Computed values

a-Si:H (28 at.% H, density 2.238 g/cm³) was studied in r²SCAN+rVV10 (remark: a learned potential made the glass), where its Young's modulus equals 90.990 GPa, its mean coordination equals 4.010, its mean bond length equals 2.319 Å, its formation energy equals 0.228 eV/atom and its pressure equals 5.301 GPa.
Within r²SCAN+rVV10, amorphous Si67C25O8 at 2.517 g/cm³ (remark: a learned potential made the glass) is found to have a Young's modulus of 161.836 GPa, a mean bond length of 2.080 Å, a formation energy of -0.093 eV/atom and a pressure of -3.821 GPa.
Within r²SCAN+rVV10, amorphous C64Si36 at 2.043 g/cm³ (remark: a learned potential made the glass) is found to have a Young's modulus of 138.118 GPa, a mean bond length of 1.812 Å, a formation energy of 0.515 eV/atom and a pressure of -3.107 GPa.
a-Si0.577N0.423:H (48 at.% H, density 2.353 g/cm³) was studied in r²SCAN+rVV10 (remark: a learned potential made the glass), where its Young's modulus equals 110 GPa, its mean bond length equals 1.753 Å, its formation energy equals -0.352 eV/atom and its pressure equals 11 GPa.
VCoP (Pnma) was studied in r²SCAN, where its Young's modulus equals 353 GPa.
a-SiC0.099 (density 2.317 g/cm³) was studied in r²SCAN+rVV10 (remark: a learned potential made the glass), where its Young's modulus equals 122 GPa, its mean bond length equals 2.294 Å, its formation energy equals 0.296 eV/atom and its pressure equals -1.8 GPa.
Within r²SCAN+rVV10, a-Si0.167B0.833:H (28 at.% H, density 1.875 g/cm³) (remark: a learned potential made the glass) is found to have a Young's modulus of 129.119 GPa, a mean coordination of 5.654, a mean bond length of 1.849 Å, a formation energy of 0.110 eV/atom and a pressure of 1.055 GPa.
Within r²SCAN+rVV10, a-B0.886N0.114:H (21 at.% H, density 2.498 g/cm³) (remark: a learned potential made the glass) is found to have a Young's modulus of 364.321 GPa, a mean coordination of 5.640, a mean bond length of 1.721 Å, a formation energy of 0.055 eV/atom and a pressure of 21.032 GPa.
Within r²SCAN+rVV10, a-SiC1.564 (density 2.180 g/cm³) (remark: a learned potential made the glass) is found to have a Young's modulus of 165 GPa, a mean bond length of 1.835 Å, a formation energy of 0.495 eV/atom and a pressure of -7.3 GPa.